DFT results

## Pb₃Bi₂Po₂S₄ in R3̄m
r2SCAN+rVV10 results
exfoliation energy: 21.6 meV/Å²
exfoliation energy: 31 meV/atom
layer ionisation energy: 4.95 eV

## 4Hb-TaS2 in P63/mmc
r2SCAN+rVV10 results
exfoliation energy: 24.5 meV/Å²
exfoliation energy without the dispersion term: 5.5 meV/Å²